Simulation summary

The (102) facet of CaSnF6 [P42/m] was studied in HSE06, as a correction to r²SCAN+rVV10, where its E_vac − E_VBM (HSE06) equals 11.47 eV and its surface electron affinity (EA) from the HSE06 hybrid functional equals 4.24 eV. Within HSE06, as a correction to r²SCAN+rVV10, the (010) surface of Li2MgGeSe4 [Pmn21] (against: water) is found to have an E_vac − E_VBM (HSE06) of 6.25 eV and a surface electron affinity (EA) from the HSE06 hybrid functional of 3.40 eV. The (11-20) facet of ZnAlSbTe [R3m] (against: water) was studied in HSE06, as a correction to r²SCAN+rVV10, where its E_vac − E_VBM (HSE06) equals 5.34 eV and its surface electron affinity (EA) from the HSE06 hybrid functional equals 3.29 eV. Within HSE06, as a correction to r²SCAN, the (100) surface of NaAgAu2Ti2O6 [C2/m] (against: water) is found to have an E_vac − E_VBM (HSE06) of 5.47 eV and a surface electron affinity (EA) from the HSE06 hybrid functional of 3.48 eV.